Task: estimate the DFT-r2SCAN result for Zn2VIO7 [Pc].
Answer: computed energy gap of the non-polar reference 0.70 eV